Computed values

LuNiGa2 (space group Cmcm) by PET-OMat-S (machine-learned potential) → cell volume V 266.3 Å³, number of atoms in the cell 16